First-principles data

cubic Laves phase Ir₂Y / r²SCAN / unit cell volume: 428.4 Å³ / number of formula units Z: 8 / volume per atom: 17.85 Å³
Pb2P2Se6 (P21/c) / HSE06+D3 / unit cell volume (20 atoms): 494.2 Å³